Simulation summary

Q: What does MACE-MPA-0 (machine-learned potential) give for orthorhombic Cs₃Au₂I (Immm)?
A: The unit-cell volume is 634.7 Å³ and the number of atoms in the cell is 12.